Simulation summary

crystal & space group & theory & result \\
\hline
InGaNSb & P21/m & GGA-PBEsol & conventional cell volume (8 atoms) 151.2 Å³ \\
rhombohedral LaFCl$_{2}$ & R3m & BLYP+D3 & conventional cell volume (hexagonal axes) 288.1 Å³; number of atoms in the cell 12 \\